With vdW-DF-cx, we obtain for Be2SnSiAs4 (space group I-4, No. 82) a cell volume V of 330.5 Å³ and a number of formula units Z of 2. Calculations on Mg6RuO8 (space group Fm-3m) with DFT-r2SCAN yield a cell volume V of 602.4 Å³, a number of atoms in the cell of 60 and a volume per atom of 10.04 Å³. With r²SCAN+U, we obtain for TaW3O12(NO2) (space group R-3m, No. 166) a cell volume V (hexagonal axes, 57 atoms) of 828.8 Å³. Calculations on CaYAg2Ga4 (space group Amm2, No. 38) with DFT-r2SCAN yield a cell volume V (Z = 2) of 313.4 Å³. Calculations on Mg4AgAu3 (space group Im-3m, No. 229) with EAM (force field) yield a cell volume V of 307.4 Å³ and a number of atoms in the cell of 16. Calculations on LuAlF6 (space group P2_1/m, No. 11) with DFT-r2SCAN yield a cell volume V of 175.2 Å³ and a number of atoms in the cell of 16. With PET-OMat-S (machine-learned potential), we obtain for Ti2CoIn (space group C2/m, No. 12) a cell volume V of 270.9 Å³ and a number of atoms in the cell of 16. With MACE-MPA-0 (machine-learned potential), we obtain for YTi2Ru3 (space group P4/mmm, No. 123) a cell volume V of 98.04 Å³ and a number of atoms in the cell of 6. With DFT-HSE06, we obtain for Mg4Hg4S7Se (space group P3m1, No. 156) a cell volume V of 396.6 Å³ and a number of formula units Z of 1. With r²SCAN+U, we obtain for La4Co4O11 (space group P1, No. 1) a cell volume V of 239.6 Å³ and a number of formula units Z of 1. With r²SCAN+rVV10, we obtain for Cs2Cu2TiSnO6 (space group P2_1/m, No. 11) a cell volume V of 450.5 Å³, a number of atoms in the cell of 24 and a volume per atom of 18.77 Å³. Calculations on Li3P (space group Fm-3m, No. 225) with DFT-r2SCAN yield a cell volume V of 208.5 Å³ and a number of atoms in the cell of 16. With DFT-HSE06, we obtain for Cr6AlGaN2 (space group Fm-3m, No. 225) a cell volume V of 429.5 Å³, a number of formula units Z of 4 and a volume per atom of 10.74 Å³. Calculations on corundum-type Mg4Ta2O9 with DFT-HSE06 yield a cell volume V of 322.8 Å³ and a number of formula units Z of 2. Calculations on Nb2Al (space group Fmmm, No. 69) with DFT-PBEsol yield a cell volume V (12 atoms) of 203.1 Å³. With GFN1-xTB (tight binding), we obtain for SnSi3C4 (space group Cm, No. 8) a cell volume V of 185.6 Å³ and a number of formula units Z of 2. Calculations on HfRh5As (space group P4/mmm) with DFT-r2SCAN yield a cell volume V of 106.7 Å³ and a number of formula units Z of 1. With DFT-HSE06, we obtain for ZrPd (space group P4/nmm, No. 129) a cell volume V of 74.69 Å³ and a number of atoms in the cell of 4. With DFT-r2SCAN, we obtain for ZnIn2 (space group Fm-3m, No. 225) a cell volume V of 279.8 Å³ and a number of atoms in the cell of 12. Calculations on Au4N3Cl3 (space group C2, No. 5) with DFT-PBE yield a cell volume V of 390.7 Å³ and a number of atoms in the cell of 20. Calculations on NaSmS2 (space group R-3m, No. 166) with DFT-r2SCAN yield a cell volume V (hexagonal axes) of 284.5 Å³ and a number of atoms in the cell of 12. Calculations on NaBiS2 (space group R-3m, No. 166) with LDA+U yield a cell volume V (hexagonal axes) of 272.3 Å³, a number of atoms in the cell of 12 and a volume per atom of 22.69 Å³. Calculations on BaZnF4 (space group Cmc2_1, No. 36) with rev-vdW-DF2 yield a cell volume V (Z = 4) of 360.0 Å³ and a volume per atom of 15.00 Å³. Calculations on Co5Ga (space group Cmmm, No. 65) with N12 yield a cell volume V of 129.8 Å³ and a number of formula units Z of 2. Calculations on LaRh2Zn4 (space group P4_2/mnm, No. 136) with DFT-r2SCAN yield a cell volume V of 237.4 Å³ and a number of atoms in the cell of 14. With DFT-PBEsol, we obtain for BaMnCoP2 (space group I-4m2, No. 119) a cell volume V (Z = 2) of 173.5 Å³. Calculations on NaSn2As2 (space group R-3m) with rev-vdW-DF2 yield a cell volume V (hexagonal axes) of 392.7 Å³, a number of atoms in the cell of 15 and a volume per atom of 26.18 Å³. With PET-MAD-S 1.6 (machine-learned potential), we obtain for ScCd2 (space group Fd-3m, No. 227) a cell volume V (24 atoms) of 525.4 Å³. Calculations on MgCdZn2O4 (space group Pm, No. 6) with DFT-PBEsol yield a cell volume V (8 atoms) of 103.0 Å³ and a volume per atom of 12.87 Å³. With r²SCAN+rVV10, we obtain for GaTe (space group P63mc) a cell volume V (16 atoms) of 486.4 Å³. With DFT-r2SCAN, we obtain for NdNi2Al5 (space group Immm) a cell volume V of 265.9 Å³ and a number of atoms in the cell of 16. Calculations on Hf4AuAgAl6 (space group C2/m, No. 12) with DFT-PBE yield a cell volume V (Z = 2) of 421.4 Å³.